Computed values

* Pt4B (Ccce): r2SCAN meta-GGA distance to the convex hull 82 meV atom⁻¹, cohesive energy per atom 5.89 eV atom⁻¹, density of states at the Fermi energy 0.41 per eV per atom, Sommerfeld constant without mass enhancement 4.80 mJ/(mol K²), mass density 18.38 g/cm^3, formation energy with SOC -0.076 eV atom⁻¹
* Sr2MgNi16 (R3m): r2SCAN meta-GGA distance to the convex hull 41 meV atom⁻¹, cohesive energy per atom 4.20 eV atom⁻¹, density of states at the Fermi energy 0.98 per eV per atom, Sommerfeld constant without mass enhancement 43.9 mJ/(mol K²), mass density 7.61 g/cm^3
* Ba2UVS6 (Fm-3m): r2SCAN meta-GGA distance to the convex hull 17 meV atom⁻¹, cohesive energy per atom 5.09 eV atom⁻¹, density of states at the Fermi energy 0.32 per eV per atom, Sommerfeld constant without mass enhancement 7.5 mJ/(mol K²), mass density 5.12 g/cm^3, formation energy with SOC -1.891 eV atom⁻¹
* amorphous Ta0.74Si0.18Ge0.08O2.37: r2SCAN+rVV10 (remark: a learned potential made the glass) vibrational entropy S_vib at 300 K 2.31 k_B per atom, E_ZPE 77.8 meV atom⁻¹
* MnFe2Zn6 (C2/m): r2SCAN meta-GGA distance to the convex hull 60 meV atom⁻¹, cohesive energy per atom 2.38 eV atom⁻¹, density of states at the Fermi energy 0.32 per eV per atom, Sommerfeld constant without mass enhancement 6.84 mJ/(mol K²), mass density 7.69 g/cm^3
* SrPd3Si (P4/nmm): r2SCAN meta-GGA distance to the convex hull 50 meV atom⁻¹, cohesive energy per atom 4.48 eV atom⁻¹, density of states at the Fermi energy 0.33 per eV per atom, Sommerfeld constant without mass enhancement 3.85 mJ/(mol K²), mass density 7.64 g/cm^3
* Li2SrYF8 (I-4): r2SCAN meta-GGA distance to the convex hull 92 meV atom⁻¹, cohesive energy per atom 4.88 eV atom⁻¹, density of states at the Fermi energy 0.85 per eV per atom, Sommerfeld constant without mass enhancement 24.1 mJ/(mol K²), mass density 3.67 g/cm^3
* amorphous Ga0.75Fe0.25: r2SCAN meta-GGA (remark: a learned potential made the glass) vibrational entropy S_vib at 300 K 4.50 k_B per atom, E_ZPE 28.1 meV atom⁻¹
* amorphous As6Se83Si11: r2SCAN+rVV10 (remark: a learned potential made the glass) vibrational entropy S_vib at 300 K 4.96 k_B per atom, E_ZPE 29.7 meV atom⁻¹
* Y5Pd2In (I4/mcm): r2SCAN meta-GGA distance to the convex hull 16 meV atom⁻¹, cohesive energy per atom 4.55 eV atom⁻¹, density of states at the Fermi energy 0.95 per eV per atom, Sommerfeld constant without mass enhancement 17.92 mJ/(mol K²), mass density 6.13 g/cm^3
* HgGa4Sb4Te (R3m): r2SCAN+rVV10, harmonic, at constant volume lattice specific heat at 298 K in the harmonic approximation (r2SCAN) 239 J/(mol K)
* Fe5ZnAl2 (I4/mmm): r2SCAN meta-GGA distance to the convex hull 125 meV atom⁻¹, cohesive energy per atom 4.05 eV atom⁻¹, density of states at the Fermi energy 0.79 per eV per atom, Sommerfeld constant without mass enhancement 14.96 mJ/(mol K²), mass density 6.67 g/cm^3
* Sn3TeS2 (Immm): r2SCAN+rVV10 distance to the convex hull 107 meV atom⁻¹, cohesive energy per atom 3.51 eV atom⁻¹, density of states at the Fermi energy 0.03 per eV per atom, Sommerfeld constant without mass enhancement 0.42 mJ/(mol K²), mass density 5.69 g/cm^3, formation energy with SOC -0.324 eV atom⁻¹
* Mn3Cr2Si3O12 garnet: r2SCAN+U molar heat capacity at constant volume at 50 K 36 J/(mol K), molar heat capacity at constant volume at 100 K 122 J/(mol K), molar heat capacity at constant volume at 200 K 262 J/(mol K), molar heat capacity at constant volume at 298 K 344 J/(mol K), molar heat capacity at constant volume at 600 K 444 J/(mol K), molar heat capacity at constant volume at 1000 K 478 J/(mol K)
* YHfIr (Pnma): r2SCAN meta-GGA distance to the convex hull 0.0 meV atom⁻¹, cohesive energy per atom 6.72 eV atom⁻¹, density of states at the Fermi energy 0.79 per eV per atom, Sommerfeld constant without mass enhancement 5.61 mJ/(mol K²), mass density 11.54 g/cm^3, formation energy with SOC -0.856 eV atom⁻¹
* Cu2ZnIn2S5 (Cm): r2SCAN meta-GGA 50 K vibrational entropy 44 J/(mol K), 100 K vibrational entropy 117 J/(mol K), 200 K vibrational entropy 239 J/(mol K), 298 K vibrational entropy 326 J/(mol K), 600 K vibrational entropy 492 J/(mol K), 1000 K vibrational entropy 618 J/(mol K)
* Sc2AgGa3 (Fmmm): r2SCAN meta-GGA distance to the convex hull 12 meV atom⁻¹, cohesive energy per atom 3.79 eV atom⁻¹, density of states at the Fermi energy 0.55 per eV per atom, Sommerfeld constant without mass enhancement 7.80 mJ/(mol K²), mass density 6.23 g/cm^3
* (1 1 0) MoMnAs surface (F-43m), thickness t = 7.9 Å: PBEsol+DMFT electronic specific heat coefficient 13.086 mJ/(mol K²)
* Na9Li3Fe6P8O32 (R3): a learned potential, harmonic, on a structure that the potential relaxed and DFT didn't first phononic band gap edge ratio from a machine-learned interatomic potential (upper/lower, 1 when there is no gap) 1.15, vibrational zero-point energy calculated with a machine learning force field 80.6 meV atom⁻¹, vibrational entropy at 298 K from a machine-learning potential 1137 J/(mol K)
* Co3Ga2In2 (R-3m): PBEsol+DMFT electronic specific heat coefficient 24.297 mJ/(mol K²)
* CaNiGa4 (Cmcm): r2SCAN meta-GGA distance to the convex hull 42 meV atom⁻¹, cohesive energy per atom 3.46 eV atom⁻¹, density of states at the Fermi energy 0.31 per eV per atom, Sommerfeld constant without mass enhancement 4.38 mJ/(mol K²), mass density 6.10 g/cm^3
* LiRuSn4 (I4/mcm): r2SCAN meta-GGA distance to the convex hull 0.0 meV atom⁻¹, cohesive energy per atom 3.71 eV atom⁻¹, density of states at the Fermi energy 0.37 per eV per atom, Sommerfeld constant without mass enhancement 5.28 mJ/(mol K²), mass density 7.80 g/cm^3, formation energy with SOC -0.222 eV atom⁻¹
* Co2B (I4/mcm), double counting: fixed, kelvin: 600: PBEsol+DMFT at 600 K with a fixed double counting, paramagnetic band gap of the paramagnetic state from DMFT 0.0 eV, DMFT mass enhancement 1.80, Sommerfeld coefficient γ per formula unit from DMFT 33.6 mJ/(mol K²), maximum single-axis long-lived local moment of the paramagnetic phase from DMFT 0.50 μB, max. local √⟨m_z²⟩ (DMFT) 1.49 μB; vs experiment: Co2B (I4/mcm): band gap 0 eV (a metal, no gap), Sommerfeld coefficient 13.401 mJ/(mol K²)
* MgS2 (Pa-3): DFT (PBEsol) lowest Γ-point phonon frequency excluding acoustic modes (imaginary reported as negative) 112.5 1/cm, average linear thermal expansion coefficient at 300 K 11.06 ×10⁻⁶ K⁻¹, average Grüneisen parameter at 300 K 1.115, Cp at 300 K 66.39 J/(mol K), S(298.15 K) 74.37 J/(mol K)
* amorphous B14Co13Fe63W10: r2SCAN meta-GGA (remark: a learned potential made the glass) vibrational entropy S_vib at 300 K 3.32 k_B per atom, E_ZPE 43.3 meV atom⁻¹
* CaSmCuO3Cl (P4/nmm): r2SCAN meta-GGA 50 K vibrational entropy 11.9 J/(mol K), 100 K vibrational entropy 47.6 J/(mol K), 200 K vibrational entropy 119.0 J/(mol K), 298 K vibrational entropy 175.0 J/(mol K), 600 K vibrational entropy 286.3 J/(mol K), 1000 K vibrational entropy 373.1 J/(mol K)
* TaNbNi6 (Cmmm): PET-OMAD-S (machine-learned potential) average linear thermal expansion coefficient at 300 K 10.25 ×10⁻⁶ K⁻¹, average Grüneisen parameter at 300 K 2.069, Cp at 300 K 189.12 J/(mol K), S(298.15 K) 231.84 J/(mol K)
* Rh2ZnPtBi8 (I4/mmm): PBEsol+DMFT electronic specific heat coefficient 11.59 mJ/(mol K²)
* TlNiRu2O8 (C2/m): r2SCAN+U distance to the convex hull 115 meV atom⁻¹, density of states at the Fermi energy 0.29 per eV per atom, Sommerfeld constant without mass enhancement 8.3 mJ/(mol K²), mass density 5.30 g/cm^3, formation energy with SOC -0.962 eV atom⁻¹
* NbGe2 (P6222): r2SCAN, harmonic upper bound over lower bound of the lowest forbidden phonon frequency range (DFT-r2SCAN, 1 if there is none) 1, vibrational zero-point energy at the r²SCAN level 33.1 meV atom⁻¹, r²SCAN-calculated S_vib at 298 K 91.8 J/(mol K)
* ZrNi2Cd5 (I4/mmm): PBEsol+DMFT electronic specific heat coefficient 10.944 mJ/(mol K²)
* CaB2C16 (Cm): r2SCAN, quasi-harmonic to first order, at constant pressure, with the electrons' part, if any heat capacity at constant pressure at 300 K (r2SCAN) 182 J/(mol K)